Computed values

[r2SCAN+rVV10] Cl6MgPu2 (space group #12): in-plane conduction-band effective mass = 4.5 m_e, electron DOS effective mass = 5.2 m_e, effective density of states for electrons at T = 300 K = 3e+20 cm⁻³, energy separation to the next conduction band of the same spin = 0.00 eV, energy offset to the CBM of the other spin channel = 0.99 eV, valence-band hole effective mass = 11 m_e